tetragonal BiOBr | rev-vdW-DF2 | volume of the conventional unit cell (6 atoms) 127.1 Å³ | volume per atom 21.19 Å³
MgHg$_4$STe$_4$ (I-4m2) | r2SCAN | unit cell volume 662.1 Å³ | number of formula units Z 2 | volume per atom 33.11 Å³
L12 ZrIr$_3$ | r2SCAN | cell volume V (Z = 1) 62.08 Å³
ZnRh$_3$ (I4/mmm) | PET-OMAD-S (machine-learned potential) | volume of the conventional unit cell 106.8 Å³ | number of formula units Z 2 | volume per atom 13.35 Å³
VNO$_2$Cl$_6$ (Cmmm) | MACE-MPA-0+D3(BJ) (machine-learned potential) | volume of the unit cell (Z = 2) 502.3 Å³
Fe$_2$CoNi (I4/mmm) | PBEsol | conventional cell volume (8 atoms) 86.05 Å³ | volume per atom 10.76 Å³
Ni$_4$GeSi (P4/mmm) | r2SCAN | unit-cell volume 75.99 Å³ | number of formula units Z 1
Sn3Ge5 (P-43m) | PBEsol | volume of the conventional unit cell 218.8 Å³ | number of formula units Z 1
CoAs (Pnma) | r2SCAN | cell volume 104.7 Å³ | number of atoms in the cell 8 | volume per atom 13.09 Å³
LuScP2 (R-3m) | r2SCAN | unit cell volume (hexagonal axes, Z = 3) 239.8 Å³ | volume per atom 19.98 Å³
KTP-type TlTiO(PO$_4$) | r2SCANh | conventional cell volume (64 atoms) 883.8 Å³
K$_2$SiH$_6$ (Fm-3m) | PBEsol | volume of the conventional unit cell 443.9 Å³ | number of atoms in the cell 36
Sr$_3$Zr$_2$O$_5$S$_2$ (Cmc2$_1$) | r2SCAN | unit cell volume (48 atoms) 820.8 Å³
CuCd (Pm-3m) | AM05 | unit cell volume (Z = 1) 30.86 Å³
Ca$_3$Mg$_2$Au$_2$P$_4$ (P-3m1) | MACE-MPA-0+D3(BJ) (machine-learned potential) | unit cell volume (11 atoms) 223.6 Å³ | volume per atom 20.32 Å³
NiCu$_2$Sn$_4$ (C2/m) | PBEsol | unit cell volume (14 atoms) 267.8 Å³
SrInF$_5$ (P-1) | PBEsol | cell volume (Z = 1) 110.3 Å³
Mg$_3$SnP$_2$Te$_2$ (P-4m2) | r2SCAN | unit cell volume (Z = 1) 231.6 Å³ | volume per atom 28.95 Å³
Ca$_2$Au$_3$Ga$_2$ (Cmcm) | r2SCAN | volume of the unit cell 599.5 Å³ | number of atoms in the cell 28 | volume per atom 21.41 Å³
Ti$_5$Cu (Cmmm) | HSE06 | unit cell volume 195.4 Å³ | number of atoms in the cell 12
Ga$_3$AlN$_2$As$_2$ (Pm) | r2SCAN | conventional cell volume (8 atoms) 129.9 Å³ | volume per atom 16.24 Å³
LiScAuTl (F-43m) | PBEsol | unit-cell volume (16 atoms) 288.4 Å³
yavapaiite-type SrGeP$_2$O$_8$ (C2/m) | SevenNet-l3i5 (machine-learned potential) | unit-cell volume 305.9 Å³ | number of atoms in the cell 24 | volume per atom 12.74 Å³
TiWCN (I4$_1$md) | r2SCAN | volume of the conventional unit cell 160.3 Å³ | number of formula units Z 4 | volume per atom 10.02 Å³
HfSnS$_2$Se$_2$ (P-3m1) | r2SCAN+D3(BJ) | unit cell volume (Z = 2) 289.6 Å³
AgCu$_4$NiBi$_2$ (Pm) | PBEsol | unit cell volume 128.8 Å³ | number of atoms in the cell 8
SrMgPdGe2 (I-4m2) | r2SCAN | conventional cell volume 207.9 Å³ | number of atoms in the cell 10
LaTaN$_2$ (R-3m) | r2SCAN | unit-cell volume (hexagonal axes) 161.2 Å³ | number of atoms in the cell 12 | volume per atom 13.43 Å³
La$_4$Co$_2$InGe$_4$ (C2/m) | PBE | unit-cell volume 503.6 Å³ | number of formula units Z 2
rock-salt LiBr (Fm-3m) | LDA | cell volume (8 atoms) 149.7 Å³
Pt$_2$CuIn$_4$ (R-3m) | r2SCAN | unit cell volume (hexagonal axes, Z = 3) 436.8 Å³
CaCdAs (C2/m) | SevenNet-l3i5+D3(BJ) (machine-learned potential) | unit cell volume (12 atoms) 301.9 Å³